Crystal & Symmetry & System & Method & Result & experiment \\
\hline
CaSn2Se3 & Immm & - & PBEsol & lowest optical phonon at the zone centre (negative if imaginary) 57.37 cm⁻¹ & - \\
tetragonal Cs$_4$GeS$_4$ & P4$_2$/nmc & - & r²SCAN+rVV10 & electrons per atom (filled shells, Cs 5p) 6.0; band centre from the valence band top (filled shells, Cs 5p) -7.93 eV; electrons per atom (filled shells, Ge 4s) 1.2; band centre from the valence band top (filled shells, Ge 4s) -9.38 eV; electrons per atom (filled shells, Ge 4p) 2.3; electrons per atom (filled shells, S 3p) 5.0 & - \\
monoclinic Al$_2$Sr$_3$O$_6$ & Cm & - & r2SCAN & calculated band gap 4.05 eV & Al2Sr3O6 (Pa-3): band gap = 6.3 eV \\
rhombohedral Cu$_6$Rh & R-3m & - & r2SCAN & permittivity at 633 nm (ε1) -13; permittivity at 633 nm (ε2) 19 & - \\
CrCo8 & I4/mmm & - & PBEsol+DMFT & largest lasting moment of a d shell in the paramagnet 1.041 μB; largest instantaneous moment of a d shell 2.488 μB & - \\
triclinic C$_{11}$H$_{13}$N$_3$O$_3$ & P-1 & - & r²SCAN+rVV10 & electron density of states mass 18 m_e; effective density of conduction states at 300 K 1.9e+21 per cm³; distance to the next conduction band 0.27 eV; hole mass 37 m_e; hole density of states mass 20 m_e; effective density of valence states at 300 K 2.2e+21 per cm³ & - \\
monoclinic TaTi$_2$Zr$_3$N$_6$ & C2/m & - & r2SCAN & quadrupole coupling size (Ta) 121 MHz; highest NQR line (Ta) 25.4 MHz & - \\
trigonal AgY$_2$KO$_4$ & P-3m1 & - & r2SCAN & magnetic moment 0.00 μB/atom & - \\
P4/nmm Bi$_2$OS$_2$(001) covered by P4$_2$/nmc HfO$_2$(001) & - & - & r²SCAN+rVV10 with HSE06 band edges & valence offset (film less substrate) -3.28 eV; conduction offset (film less substrate) 2.08 eV & - \\
orthorhombic RhMgY & Pnma & - & r2SCAN & states at the Fermi level per eV per atom of its element (Y 4d) 0.63; states at the Fermi level per eV per atom of its element (Rh 4d) 0.25 & - \\
monoclinic Al(OH)$_2$Br·2H$_2$O & C2/c & electron carriers & HSE06+SOC & Seebeck coefficient at 300 K (doping 1e+18 per cm³) -387 μV/K; Seebeck coefficient at 300 K (doping 1e+19 per cm³) -198 μV/K; Seebeck coefficient at 300 K (doping 1e+20 per cm³) -61 μV/K & - \\
AlN & - & N 1s level, reference: TiN, in space group 225 & r2SCAN & binding energy from the valence band top 394.84 eV; binding energy shift -2.33 eV; initial state part of the shift -3.96 eV; screening part of the shift 1.63 eV & - \\
Ga4NAs2Sb & I-42m & - & MACE-MPA-0 (machine-learned potential) & shear modulus (Hill average) 30.59 GPa; Young's modulus (Hill average) 78.50 GPa; elastic constant C11 94.02 GPa; elastic constant C12 46.98 GPa; elastic constant C13 45.45 GPa; elastic constant C33 80.69 GPa & - \\
tetragonal TmCuIn$_2$ & No. 139 & - & r2SCAN & bulk modulus 76 GPa & - \\
monoclinic PdGa$_2$I$_4$Br$_2$Cl$_2$ & C2/m & - & r²SCAN+rVV10 & field gradient Vzz (Ga) 6.64 ×10²¹ V/m²; field gradient's asymmetry (Ga) 0.73; quadrupole coupling size (Ga) 27.5 MHz; highest NQR line (Ga) 14.9 MHz; field gradient Vzz (I) -60.0 ×10²¹ V/m²; field gradient's asymmetry (I) 0.26 & - \\
HfTi2Si2 & P4/mbm & - & r2SCAN & unscreened plasma energy of free electrons 3.80 eV; least unscreened plasma energy over polarisations 3.10 eV; lowest plasmon 18.61 eV; sunlight absorbed by an opaque piece 47 %; daylight through a 10 nm film 26 %; width of hyperbolic range 0.00 eV & - \\